DFT results

crystal; space group; functional; result
tetragonal TaZr₂N₃; I4/mmm; PET-MAD-S 1.6 (machine-learned potential); unit cell volume (Z = 2) 140.1 Å³
monoclinic Li₂FeCoO₄; C2/m; PET-OMat-S (machine-learned potential); cell volume V (16 atoms) 140.7 Å³
tetragonal La₂SbF₂Cl; P4mm; PET-MAD-S 1.6 (machine-learned potential); "unit cell volume (Z = 1) 133.4 Å³; volume per atom 22.23 Å³"
Cu4BiP3S4; Pm; PBEsol; conventional cell volume (Z = 1) 222.8 Å³
PbGe8Si3; P3m1; MACE-MPA-0 (machine-learned potential); "conventional cell volume (12 atoms) 287.8 Å³; volume per atom 23.98 Å³"
hexagonal MgZrNi; P6̄2m; PBEsol; "conventional cell volume 151.7 Å³; number of formula units Z 3"
half-Heusler MnIrSn; -; vdW-DF-cx; "unit cell volume 224.4 Å³; number of atoms in the cell 12"
rhombohedral Sc₃GaN₄; R3̄m; MACE-MPA-0 (machine-learned potential); unit cell volume (hexagonal axes, 48 atoms) 528.4 Å³